{"formula": "Sn2Si3", "sg": "Imm2", "case": "at a pressure of 3 GPa", "xc": "r²SCAN", "lowest optical-branch frequency at the BZ center (negative for an imaginary mode) [cm^-1]": 39.20}
{"formula": "hexagonal delafossite YCuO2", "case": "shear strain of +3.6% between the [11-20] and [1-100] directions", "xc": "GGA-PBEsol", "lowest optical-branch frequency at the BZ center (negative for an imaginary mode) [cm^-1]": 37.32, "average high-frequency dielectric constant": 5.069, "zero-frequency electronic refractive index (directional average)": 2.252}
{"formula": "niobium gallium carbide MAX phase", "case": "under biaxial strain of -0.75% in the (0001) plane", "xc": "MACE-MPA-0 (machine-learned potential)", "lowest optical-branch frequency at the BZ center (negative for an imaginary mode) [cm^-1]": 77.66}
{"formula": "LiTlZrF6", "sg": "P312", "case": "under biaxial strain of -3% in the (0001) plane", "xc": "r²SCAN", "lowest optical-branch frequency at the BZ center (negative for an imaginary mode) [cm^-1]": 49.40, "average high-frequency dielectric constant": 2.331, "zero-frequency electronic refractive index (directional average)": 1.527, "birefringence (ne − no)": 0.031}
{"formula": "Li2CdI4", "sg": "P-42m", "xc": "GGA-PBEsol", "lowest optical-branch frequency at the BZ center (negative for an imaginary mode) [cm^-1]": 37.08, "average high-frequency dielectric constant": 3.895, "zero-frequency electronic refractive index (directional average)": 1.974, "birefringence (ne − no)": -0.005}
{"formula": "SnGeSi6", "sg": "Pm", "case": "shear strain of +2.25% between the [100] and [001] directions", "xc": "vdW-DF2", "lowest optical-branch frequency at the BZ center (negative for an imaginary mode) [cm^-1]": 58.59}
{"formula": "Ca2IrAgC", "sg": "P4/mmm", "xc": "HSE", "lowest optical-branch frequency at the BZ center (negative for an imaginary mode) [cm^-1]": 15.99}
{"formula": "VPt3", "sg": "Pm-3m", "case": "-2% uniaxial strain along [111]", "xc": "GGA-PBEsol", "lowest optical-branch frequency at the BZ center (negative for an imaginary mode) [cm^-1]": 112.0}
{"formula": "Ba3CdO4", "sg": "Cmmm", "case": "keeping the Ba3SrO4 lattice", "xc": "SOGGA", "lowest optical-branch frequency at the BZ center (negative for an imaginary mode) [cm^-1]": -124.2, "average high-frequency dielectric constant": 5.104, "zero-frequency electronic refractive index (directional average)": 2.259}
{"formula": "V2GaC", "sg": "P63/mmc", "case": "-1.5% biaxial strain in the (0001) plane", "xc": "r²SCAN", "lowest optical-branch frequency at the BZ center (negative for an imaginary mode) [cm^-1]": 99.19}
{"formula": "wurtzite BP", "sg": "P63mc", "case": "+2% uniaxial strain along [11-20]", "xc": "r²SCAN", "lowest optical-branch frequency at the BZ center (negative for an imaginary mode) [cm^-1]": 222.7, "lattice thermal conductivity (κxx + κyy + κzz)/3 at 300 K [W/m-K]": 351.1, "lattice thermal conductivity κ⊥ (normal to c) at 300 K [W/m-K]": 367.3, "c-axis component of the lattice thermal conductivity tensor at 300 K [W/m-K]": 318.6, "κl,avg (300 K, no isotope scattering) [W/m-K]": 378.7, "measured": "unstrained BP (F-43m): thermal conductivity 540 W/(m K), thermal conductivity 490 W/(m K); unstrained BP (zincblende, F-43m): thermal conductivity 4.6 W/(cm K)"}
{"formula": "Li2PbGeTe4", "sg": "I-42m", "xc": "rev-vdW-DF2", "lowest optical-branch frequency at the BZ center (negative for an imaginary mode) [cm^-1]": -31.14}